{"formula": "Pb6 S1 Se3 Te2", "sg": "#12", "xc": "HSE06", "remark": "doubtful", "mean electron mass [m_e]": 0.16}
{"formula": "orthorhombic perovskite GdGaO₃", "xc": "r2SCAN", "mean electron mass [m_e]": 0.54}
{"formula": "Bi6 Fe1 O18 Ti4", "sg": "#42", "xc": "r2SCAN+U", "mean electron mass [m_e]": 0.86}
{"formula": "Bi1 Ga1 O6 Ru1", "sg": "#102", "xc": "r2SCAN", "mean electron mass [m_e]": 0.28}
{"formula": "Cl2 H6 Mg1 N2", "sg": "#12", "xc": "r2SCAN+rVV10", "mean electron mass [m_e]": 0.42}
{"formula": "Ga1 N1", "sg": "#136", "xc": "r2SCAN", "mean electron mass [m_e]": 0.20, "measured": "Ga1 N1 (phase not stated): electron mass 0.2 m_e (isotropic, conduction band minimum)"}
{"formula": "C18H16FNO", "sg": "P21", "xc": "r2SCAN+rVV10", "mean electron mass [m_e]": 3.30}
{"formula": "Ag3 C2 O6", "sg": "#2", "xc": "r2SCAN+rVV10", "mean electron mass [m_e]": 1.20}
{"formula": "K1 Sb1 Sr1", "sg": "#194", "xc": "LDA", "remark": "doubtful", "mean electron mass [m_e]": 0.26}
{"formula": "LiHgInF6", "sg": "P42nm", "xc": "r2SCAN", "mean electron mass [m_e]": 0.56}
{"formula": "Pu1 Rb3 Sb2 Te6", "sg": "#12", "xc": "r2SCAN+rVV10", "mean electron mass [m_e]": 18.00}
{"formula": "Br3 Cl4 Pb2 Rb3", "sg": "#44", "xc": "r2SCAN+rVV10", "mean electron mass [m_e]": 0.36}
{"formula": "MgBeHg2S4", "sg": "I-42m", "xc": "TASK", "mean electron mass [m_e]": 0.23}
{"formula": "SrMgTi2N4", "sg": "P4mm", "xc": "HLE17", "remark": "doubtful", "mean electron mass [m_e]": 0.39}
{"formula": "Bi1 Cs3 Cu1 Rb2 Sb1", "sg": "#160", "case": "at 2 GPa", "xc": "HSE06", "mean electron mass [m_e]": 0.19}
{"formula": "C₁₀H₄N₂S₂", "sg": "#2", "case": "-0.5% biaxial strain in the (010) plane", "xc": "LDA", "mean electron mass [m_e]": 2.23}